a dielectric-dependent hybrid+SOC predicts that the interface of β-Ga2O3 with β-(Al0.125Ga0.875)2O3, pseudomorphic on β-Al0.75Ga1.25O3(001) (remark: this method failed a lab check: barrier for holes) has a ΔEv (first layer relative to the second layer) of 0.004 eV.
HSE06+SOC predicts that Ge/Cd0.25Mg0.75S on Ge(110) has a ΔEv (first layer relative to the second layer) of 2.880 eV, a computed Eg(first layer) of 0.716 eV and a computed Eg(second layer) of 3.708 eV.
a dielectric-dependent hybrid+SOC predicts that β-Al0.5Ga1.5O3/β-Al1.25In0.5Ga0.25O3 on β-Al0.75Ga1.25O3(001) (remark: this method failed a lab check: barrier for holes) has a ΔEv (first layer relative to the second layer) of -0.017 eV.
HSE06+SOC predicts that the interface of zinc oxide with Mg0.125Cd0.25Zn0.625O, pseudomorphic on ZnO(0001) (remark: this method failed a lab check: barrier for holes) has a ΔEv (first layer relative to the second layer) of -0.0254 eV.
HSE06+SOC gives the interface of In0.4375Al0.375Ga0.1875P with gallium arsenide, pseudomorphic on GaAs(001) a ΔEv (first layer relative to the second layer) of -0.702 eV, a computed Eg(first layer) of 2.15 eV and a computed Eg(second layer) of 1.30 eV.